r2SCAN run on TaH2 in R3m finished: cell volume (hexagonal axes, Z = 9) = 207.1 Å³
r2SCAN run on La2Sc2Ge2N in I4/mmm finished: cell volume = 310.1 Å³, number of formula units Z = 2, volume per atom = 22.15 Å³
r2SCAN run on In2NBi in P4/nmm finished: cell volume (8 atoms) = 175.1 Å³
r2SCAN+rVV10 run on MgZrAs2Se6 in Pmc21 finished: cell volume (Z = 2) = 512.8 Å³
r2SCAN run on ZrOsAs in F-43m finished: cell volume (12 atoms) = 230.0 Å³
PBEsol run on beta-Li3N finished: cell volume = 67.42 Å³, number of atoms in the cell = 8, volume per atom = 8.428 Å³
PBEsol run on ZrNiSi in P-62m finished: cell volume = 131.7 Å³, number of formula units Z = 3
HISS run on HfZrTi2Ni4Ge4 in Pm finished: cell volume = 185.2 Å³, number of atoms in the cell = 12, volume per atom = 15.43 Å³
r2SCAN run on Tl2Sn in I4/mmm finished: cell volume = 177.8 Å³, number of formula units Z = 2
r2SCAN run on Nb6Mo5Ni in Immm finished: cell volume (24 atoms) = 392.2 Å³
r2SCAN run on OsZn2 in P63/mmc finished: cell volume (Z = 2) = 84.00 Å³
r2SCAN run on MnPt2Zn in I4/mmm finished: cell volume = 115.5 Å³, number of atoms in the cell = 8